First-principles data

crystal & space group & functional & energy change from FM to the most stable non-FM ordering [meV per magnetic atom] \\
\hline
GeW2O7 & C2/c & r2SCAN+U+rVV10 & -3.4 \\
Pt2Pd5Fe2 & C2/m & r²SCAN & 52 \\